Compound; Space group; Theory; Unit cell volume (Z = 2) [Å³]; Volume per atom [Å³]
C13H12Br2N4OPb; P-1; r²SCAN+rVV10; 746.5; 11.31